Calculated properties

CsKNa2C4 (Pmm2)
functional: r2SCAN meta-GGA
cell volume: 176.0 Å³
number of atoms in the cell: 8